Crystal & Space group & Case & Method & Remark & Result \\
\hline
Fe2Ni & Cmcm & - & r²SCAN & - & plasma frequency 6.50 eV; rms Fermi velocity 5.05 ×10⁵ m/s; resistivity times mean free path 8.56 ×10⁻¹⁶ Ω m²; lowest plasma frequency 6.32 eV; highest plasma frequency 6.72 eV; resistivity times mean free path along best axis 7.05 ×10⁻¹⁶ Ω m² \\
V$_2$Si & Pnma & - & r²SCAN & - & net moment 0.00 μB/atom \\
CoGa(110) (Pm$\bar{3}$m) on KNdTe$_2$(0001) (R$\bar{3}$m) & - & - & r2SCAN+rVV10 & - & shortest distance across 3.22 Å; interface dipole 2.57 eV \\
Ca4SbTe2Cl & I4/mmm & - & DFT-LDA & - & energy of formation -1.67 eV/atom \\
Sc$_3$AgS & Pnma & - & r²SCAN & - & reflectance (450 nm) 36 %; reflectance (550 nm) 41 %; reflectance (633 nm) 48 %; reflectance (650 nm) 51 % \\
ZrIr$_3$/6H-SiC(0001) contact & - & - & r²SCAN & - & interface energy 1.26 J/m² \\
LaTmO$_3$ & Pnma & Tm interstitial (Tm$_\text{i}$) & HSE & 4f levels left out & transition level above valence band (+3/+2) 4.61 eV; transition level below conduction band (+3/+2) 1.84 eV; transition level above valence band (+2/+1) 4.96 eV; transition level below conduction band (+2/+1) 1.49 eV; transition level above valence band (+1/0) 5.05 eV; transition level below conduction band (+1/0) 1.40 eV \\
KPuVCl6 & P-31c & - & r2SCAN+U & - & energy of formation -2.12 eV/atom \\